| Crystal | Space group | Functional | Remark | Result |
|---|---|---|---|---|
| AlB5P6 | Amm2 | PBE+D3(BJ) | - | unit cell volume (24 atoms) 392.0 Å³ |
| fluorite-type BaBr2 | - | DFT (PBEsol) | - | unit cell volume 438.3 Å³; number of formula units Z 4; volume per atom 36.52 Å³ |
| Heusler GaVNi2 | - | LAK | - | unit cell volume 197.4 Å³; number of formula units Z 4 |
| ZnCuAgSiS4 | I-4, no. 82 | HSE06 hybrid DFT | - | unit cell volume 314.3 Å³; number of formula units Z 2; volume per atom 19.64 Å³ |
| W2C | R-3m, no. 166 | HSE06 hybrid DFT | - | unit cell volume (hexagonal axes, 9 atoms) 110.2 Å³ |
| MoNi6Rh2 | Immm | DFT (PBE) | - | unit cell volume 218.0 Å³; number of atoms in the cell 18 |
| ZrGaAuO4 | P-1, no. 2 | r2SCAN meta-GGA | - | unit cell volume 381.9 Å³; number of atoms in the cell 28 |
| HgCsCl3 | I4/mcm, no. 140 | r2SCAN meta-GGA | - | unit cell volume (Z = 4) 627.4 Å³ |
| Ta4CaNa3N8 | R-3m, no. 166 | PET-MAD-S 1.6 (machine-learned potential) | - | unit cell volume (hexagonal axes, 48 atoms) 568.3 Å³ |
| LiRuSb2O6 | R3 | SevenNet-l3i5 (machine-learned potential) | doubtful: it relaxed to a cell whose proportions differ from the given one's by over 8% | unit cell volume (hexagonal axes, Z = 3) 396.4 Å³; volume per atom 13.21 Å³ |
| MnTiSb | P4/nmm, no. 129 | LAK | - | unit cell volume 107.2 Å³; number of formula units Z 2 |
| chalcopyrite CuAlSe2 | I-42d | TM | - | unit cell volume 339.9 Å³; number of formula units Z 4 |
| NH4Cl3 | Pnma | optB86b-vdW | - | unit cell volume 463.4 Å³; number of formula units Z 4 |
| RhNbBaAs2 | I-4m2, no. 119 | AM05 | - | unit cell volume 219.7 Å³; number of atoms in the cell 10; volume per atom 21.97 Å³ |
| In2Na2GeS6 | Fdd2, no. 43 | r²SCAN+rVV10 | - | unit cell volume 2199 Å³; number of atoms in the cell 88 |
| Be4Te3Se | P-4m2, no. 115 | r²SCAN+rVV10 | - | unit cell volume 168.1 Å³; number of formula units Z 1 |